Simulation summary

formula, space group, case, theory, remark, result, experiment
H35N25O10Si30 glass (mass density 2.206 g cm⁻³), -, -, r2SCAN+rVV10, a learned potential made the glass, vibrational entropy at 300 K 1.20 k_B per atom; zero-point energy (ZPE) 155 meV/atom, -
Ni4Pt2O9, "P-3c1, No. 165", -, r2SCAN+U, -, hull distance 33 meV/atom; total DOS at the Fermi energy 0.23 per eV per atom; bare Sommerfeld coefficient 8.2 mJ/(mol K²); density 8.44 g/cm^3; heat of formation with spin-orbit effects included -0.935 eV atom⁻¹, -
Cu4Al with platinum occupying 2 out of 16 copper sites, -, -, DFT-r2SCAN, -, reaction volume change ΔV/V0 (elements → compound) 0.483 %; ΔfH -0.228 eV/atom; energy relative to competing phases 0.083 eV/atom, -
NbRu4Sn3, "I4/mmm, No. 139", -, DFT-r2SCAN, -, hull distance 58 meV/atom; cohesive energy (E_coh) 5.35 eV atom⁻¹; total DOS at the Fermi energy 0.32 per eV per atom; bare Sommerfeld coefficient 6.00 mJ/(mol K²); density 10.87 g/cm^3; heat of formation with spin-orbit effects included -0.169 eV atom⁻¹, -
UFe2Ge2, I4/mmm, -, DFT-r2SCAN, -, heat capacity at 50 K and constant volume 42.0 J/(mol K); heat capacity at 100 K and constant volume 81.0 J/(mol K); heat capacity at 200 K and constant volume 110.0 J/(mol K); heat capacity at 298 K and constant volume 117.5 J/(mol K); heat capacity at 600 K and constant volume 123.0 J/(mol K); heat capacity at 1000 K and constant volume 124.0 J/(mol K), -
amorphous Ge40Se52Te8, -, -, r2SCAN+rVV10, a learned potential made the glass, vibrational entropy at 300 K 4.88 k_B per atom; zero-point energy (ZPE) 26.7 meV/atom, -
Ru4CoNi5, P2/m, -, PBEsol+DMFT, -, Sommerfeld coefficient 102.8 mJ/(mol K²), -
K3Au3As2, "R-3m, No. 166", -, r2SCAN+rVV10, -, heat capacity at 50 K and constant volume 107.2 J/(mol K); heat capacity at 100 K and constant volume 160.8 J/(mol K); heat capacity at 200 K and constant volume 188.0 J/(mol K); heat capacity at 298 K and constant volume 194.4 J/(mol K); heat capacity at 600 K and constant volume 198.4 J/(mol K); heat capacity at 1000 K and constant volume 199.2 J/(mol K), -
CoRh3, "Pm-3m, No. 221", -, DFT-r2SCAN, -, hull distance 35 meV/atom; cohesive energy (E_coh) 5.24 eV atom⁻¹; total DOS at the Fermi energy 0.98 per eV per atom; bare Sommerfeld coefficient 9.24 mJ/(mol K²); density 11.49 g/cm^3, -
Ba2Ca2BiSbO, "I4mm, No. 107", -, r2SCAN+rVV10, -, vib. entropy (50 K) 42.7 J/(mol K); vib. entropy (100 K) 113.4 J/(mol K); vib. entropy (200 K) 214.2 J/(mol K); vib. entropy (298 K) 279.3 J/(mol K); vib. entropy (600 K) 398.3 J/(mol K); vib. entropy (1000 K) 487.2 J/(mol K), -
scheelite LuVO4, -, -, DFT-PBEsol, -, lowest zone-center optical phonon frequency (negative if imaginary) 112.0 cm⁻¹; average linear thermal expansion coefficient at 300 K 6.277 ppm/°C; Grüneisen γ(300 K) 1.107; constant-pressure heat capacity (Cp) at 300 K 112.38 J/(mol K); absolute entropy at 298.15 K 115.26 J/(mol K), "LuVO4 (zircon, I41/amd): linear thermal expansion coefficient = 6.34 10⁻⁶/K (298 to 1273 K, average over axes, high-temperature XRD)"
InSn4Te5, R-3m, -, r2SCAN+rVV10, -, hull distance 17 meV/atom; cohesive energy (E_coh) 3.20 eV atom⁻¹; total DOS at the Fermi energy 0.31 per eV per atom; bare Sommerfeld coefficient 7.2 mJ/(mol K²); density 6.54 g/cm^3; heat of formation with spin-orbit effects included -0.286 eV atom⁻¹, -
Ge2Te2S, "Cmc2_1, No. 36", -, r2SCAN+rVV10, -, hull distance 102 meV/atom; cohesive energy (E_coh) 3.30 eV atom⁻¹; total DOS at the Fermi energy 0.38 per eV per atom; bare Sommerfeld coefficient 4.50 mJ/(mol K²); density 5.61 g/cm^3; heat of formation with spin-orbit effects included -0.058 eV atom⁻¹, -
NiMn4O5, "R-3m, No. 166", element: O, "a learned potential, harmonic, on a structure that the potential relaxed and DFT didn't", -, "ω_upper/ω_lower of the lowest phonon gap (MLIP, 1 if none) 1; MLIP zero-point energy E_ZPE 53.9 meV/atom; vibrational contribution to the entropy at T = 298 K (ML potential) 211 J/(mol K); MLIP-predicted mean oxygen phonon frequency 378 cm⁻¹; rms displacement of O along one axis at 298 K from a machine-learned potential 0.074 Å", -
VCo2Pt2, "Cmcm, No. 63", -, DFT-r2SCAN, -, hull distance 57 meV/atom; cohesive energy (E_coh) 5.41 eV atom⁻¹; total DOS at the Fermi energy 0.63 per eV per atom; bare Sommerfeld coefficient 7.45 mJ/(mol K²); density 14.07 g/cm^3; heat of formation with spin-orbit effects included -0.306 eV atom⁻¹, -
TiAgZnIn, "Cmm2, No. 35", -, PBEsol+DMFT, -, Sommerfeld coefficient 7.872 mJ/(mol K²), -